Calculated properties

compound & space group & functional & result \\
\hline
Ti-Ta compound Ti$_3$Ta & Pmm2 & DFT (r2SCAN) & volume of the unit cell (4 atoms) 70.28 Å³; volume per atom 17.57 Å³ \\
Cd$_3$SeTe$_3$Zn & R3m & DFT (r2SCAN) & volume of the unit cell (hexagonal axes) 764.1 Å³; number of formula units Z 3; volume per atom 31.84 Å³ \\
GdFe$_2$CoGe$_2$ (gadolinium iron cobalt germanide) & P6/mmm & PBE+U & volume of the unit cell (18 atoms) 273.4 Å³ \\
Ir-Ni compound Ir$_2$Ni & P-3m1 & DFT (r2SCAN) & volume of the unit cell 39.55 Å³; number of atoms in the cell 3; volume per atom 13.18 Å³ \\
alpha-AlLiO$_2$ & - & PET-MAD-S 1.6 (machine-learned potential) & volume of the unit cell (hexagonal axes, 12 atoms) 95.40 Å³ \\
Pt2Mo-type Ni$_2$V & Immm & DFT (r2SCAN) & volume of the unit cell (Z = 2) 66.60 Å³ \\
GeSiW$_2$ & Fm-3m & MACE-MPA-0 (machine-learned potential) & volume of the unit cell (16 atoms) 239.3 Å³; volume per atom 14.96 Å³ \\
rutile NbO$_2$ & P4$_2$/mnm & BLYP & volume of the unit cell 74.23 Å³; number of atoms in the cell 6 \\
thortveitite (Sc2Si2O7) & C2/m & hybrid DFT (HSE06) & volume of the unit cell 252.8 Å³; number of formula units Z 2 \\
Cl$_2$K$_2$ORb$_2$ & I4/mmm & r2SCAN+rVV10 & volume of the unit cell (Z = 2) 421.0 Å³; volume per atom 30.07 Å³ \\
Mg8Bi & I4/mmm & DFT (r2SCAN) & volume of the unit cell (Z = 2) 421.6 Å³ \\
Cu & - & DFT (LDA) & volume of the unit cell 43.40 Å³; number of atoms in the cell 4 \\